First-principles data

Dion–Jacobson layered perovskite rubidium calcium tantalate by r2SCAN => magnetic moment 0.00 μB per atom
BaCaSbH (P4/nmm) by r2SCAN+rVV10 => magnetic moment 0.00 μB per atom
Sr2ZrTeO6 (R-3) by r2SCAN => magnetic moment 0.00 μB per atom
Dion–Jacobson CsLaTa2O7 by r2SCAN => magnetic moment 0.00 μB per atom
alpha-divanadium carbide by r2SCAN => magnetic moment 0.00 μB per atom
RhO(OH) (rhodium oxyhydroxide) (R3m) by r2SCAN => magnetic moment 0.00 μB per atom
Nb2Si (I4/mcm) by r2SCAN => magnetic moment 0.00 μB per atom
BaAu2SnS4 (C222_1) by PBE => magnetic moment 0.00 μB per atom